Task: estimate the DFT (LDA) result for Sb2 Se6 Sn3 in P3̄1m (+2.25% shear strain between [11-20] and [0001]).
Answer: average DOS within approximately ±0.4 eV of the Fermi level 0.147 states/eV per atom

Task: estimate the DFT (r2SCAN) result for the (110) surface of MnRu in Pm-3m.
Answer: E_vac − E_F 4.4 eV

Q: What does r2SCAN+U give for Fe22 O40 Zn7 in Cm?
A: The density is 5.13 g/cm^3 and the decomposition energy ΔE_d (compound minus competing phases) is 35 meV per atom.

Task: estimate the DFT (r2SCAN) result for Sc2NiAs in Amm2.
Answer: volume-normalized absorption cross section of a small nanosphere in water (400–700 nm) 16 μm²/μm³ and volume-normalized absorption cross section of a small nanosphere in water (700–1350 nm) 5.8 μm²/μm³

Q: What does rMS-RPBEl give for Ge2 Ni2 Pd1 Ti1 in P4mm?
A: The average DOS within approximately ±0.2 eV of the Fermi level is 1.025 states/eV per atom.

Q: What does r2SCAN+rVV10 give for InGeS3 in C2/m?
A: The mean Bader effective charge Q_B of In is 1.02 e, the mean Bader effective charge Q_B of Ge is 1.40 e and the mean Bader effective charge Q_B of S is -0.81 e.

Q: What does hybrid DFT (HSE06) give for the (1 0 0) face of Ag1 Ge2 Hf1 in P4/nmm (9.6 Å film)?
A: The average DOS within approximately ±0.2 eV of the Fermi level is 0.474 states/eV per atom.

Q: What does DFT (r2SCAN) give for Cu1 In2 Ti1 in P4/mmm?
A: The orbital-resolved DOS at E_F for Ti 3d (eV⁻¹ per Ti atom) is 1.11, the orbital-resolved DOS at E_F for Cu 3d (eV⁻¹ per Cu atom) is 0.092, the orbital-resolved DOS at E_F for In 5s (eV⁻¹ per In atom) is 0.014 and the orbital-resolved DOS at E_F for In 5p (eV⁻¹ per In atom) is 0.16.

Q: What does HSE06+SOC give for electrons in the conduction band of Ag2 Si1 Te3 in Cc?
A: The thermoelectric power (TEP) at 600 K with doping of 1e+18 per cubic centimetre is -374 μV K⁻¹, the thermoelectric power (TEP) at 600 K with doping of 1e+19 per cubic centimetre is -208 μV K⁻¹, the thermoelectric power (TEP) at 600 K with doping of 1e+20 per cubic centimetre is -142 μV K⁻¹ and the thermoelectric power (TEP) at 600 K with doping of 1e+21 per cubic centimetre is -66 μV K⁻¹.

Q: What does r2SCAN+rVV10 with HSE06 band edges give for a lanthanum fluoride selenide (101̄0) (P6₃/mmc)/cadmium fluoride (110) (Fm3̄m) stack?
A: The valence band offset of LaSeF with respect to CdF₂ is 4.48 eV and the conduction band offset of LaSeF with respect to CdF₂ is 1.70 eV.

Q: What does DFT (r2SCAN) give for Ba1 Bi1 Ca1 O6 Ta1 in Cm?
A: The E_form is -2.7 eV atom⁻¹.

Task: estimate the r2SCAN+rVV10 result for cesium bromide (110) (Pm3̄m) covered by LiAlSi (110) (F4̄3m).
Answer: interface separation energy 0.484 J/m², minimum distance across the interface d_min 2.59 angstrom and interfacial dipole shift 1.56 eV

Q: What does DFT (r2SCAN) give for Y4Ru3Au in P4/mmm?
A: The real permittivity ε′ at 633 nm is -5.1 and the ε″(633 nm) is 13.

Task: estimate the DFT (LDA) result for Cd2 Mg1 Se2 Te1 in Cmc2₁.
Answer: E_form -0.6 eV atom⁻¹

Task: estimate the r2SCAN+rVV10 result for As1 S3 Tl3 in R3m.
Answer: principal EFG component V_zz at the S site 13.3 ×10²¹ V/m², S quadrupolar asymmetry parameter η_Q 0.18, modulus of the sulfur nuclear quadrupole coupling e²Qq/h 22.3 MHz and highest ν_NQR(S) 11.2 MHz

Task: estimate the DFT (r2SCAN) result for a neutral manganese-on-hafnium antisite defect in F6 Hf1 Mn1 in Fm3̄m (32-atom cell, from the pure elements) (remark: doubtful).
Answer: ΔE_f 7.0 eV

Task: estimate the DFT (r2SCAN) result for ordered Sn₀.₂₅Ge₀.₇₅ in P3m1 (-3% uniaxial strain along [11-20], other dimensions held).
Answer: mean nearest-neighbour (NN) spacing 2.490 angstrom, smallest first-neighbour distance of tin 2.566 angstrom and longest Sn–X distance (X = first-shell neighbor) 2.645 angstrom

Q: What does r2SCAN shifted to the HSE06 gap+SOC give for Na2 O2 Se2 U1 in C2/m?
A: The n (λ = 589 nm, E at 18° to a) is 2.19, the refractive index n along [010] at λ = 589 nm is 3.06 and the refractive index n for 589 nm light polarised at 15° to the c axis is 3.15.

Task: estimate the PET-OMat-S (machine-learned potential) result for Ag4 Co1 Cu4 in I4/mmm (remark: not the ground state).
Answer: isotropic shear modulus μ (Hill approximation) 27.22 GPa, aggregate Young's modulus Y (VRH) 75.40 GPa, C11 142.8 GPa, C12 78.80 GPa, C13 105.9 GPa and C33 120.0 GPa

Task: estimate the MACE-MPA-0 (machine-learned potential) result for Mo1 Pt3 in R3̄m.
Answer: E_form -0.2 eV atom⁻¹

Q: What does DFT (r2SCAN) give for the (101̄0) face of Ag2 Sc1 Sn2 Y1 in P3m1 (AgSn-terminated, with YSc beneath)?
A: The average surface formation energy is 1.36 J/m² and the mean direction-averaged surface stress (tensile positive) is 1.7 N/m.

Task: estimate the r2SCAN+rVV10 result for lead sulfide (100) (Fm3̄m) covered by praseodymium dihydride (110) (Fm3̄m).
Answer: minimum distance across the interface d_min 2.79 angstrom

Task: estimate the DFT (r2SCAN) result for the (011̄2) face of rhombohedral V₂O₃ (O-terminated, with V beneath).
Answer: atom-projected moment m of the V atoms closest to the surface 1.34 μ_B

Q: What does r2SCAN+rVV10 shifted to the HSE06 gap give for C₃₀H₂₆N₄S₄ in P1̄?
A: The refractive index extrapolated to infinite wavelength is 1.90, the high-frequency dielectric constant is 3.59, the n(589 nm) is 1.96, the birefringence Δn at long wavelengths is 0.223, the Δn(589 nm) is 0.262 and the reciprocal dispersive power is 18.

Task: estimate the r2SCAN+U result for Ca3 Mg1 Mn1 O6 in R3̄c.
Answer: mean on-site interatomic force constant (IFC) for Ca 134 N/m, mean on-site interatomic force constant (IFC) for Mg 168 N/m, mean on-site interatomic force constant (IFC) for Mn 509 N/m and mean on-site interatomic force constant (IFC) for O 182 N/m

Q: What does r2SCAN with HSE06 band edges give for Li on Mg's site in Mg2InPN4 in Pmn21 (remark: further charges may be stable)?
A: The (-1/0) acceptor level above the valence band is 0.94 eV and the (-1/0) acceptor level below the conduction band is 2.28 eV.

Q: What does DFT (r2SCAN) give for Sc3Ag2Zn2 in I4mm?
A: The modulus of elasticity in shear is 43 GPa and the Young's modulus is 111 GPa.

Q: What does evGW0@PBEsol give for anatase TiO2 in I41/amd?
A: The calculated band-gap energy is 4.2 eV.
Experimentally, it has a band gap of 3.23 eV (anatase).

Task: estimate the LAK result for CSe2 in P42/mnm.
Answer: electron effective mass m* 1.25 m₀

Q: What does r2SCAN with HSE06 band edges give for a missing selenium atom in Cd1 Cu2 Se3 Si1 Te1 in Cm (site 2a at 0.89 0 0.74, in the growth that favours it most)?
A: The ΔH_f (E_F = E_VBM + E_g/2) is 1.79 eV.

Task: estimate the hybrid DFT (HSE06) result for TiAgZn in P-6m2.
Answer: average DOS within approximately ±0.2 eV of the Fermi level 0.465 states/eV per atom, average Fermi velocity 4.443 10⁵ m/s, isotropic shear modulus μ (Hill approximation) 38.37 GPa, aggregate Young's modulus Y (VRH) 103.2 GPa, C11 205.6 GPa and C12 68.76 GPa

Task: estimate the DFT (r2SCAN) result for Ga3 Ru4 Sc1 in Pmmm.
Answer: total magnetic moment per atom 0.1 μB per atom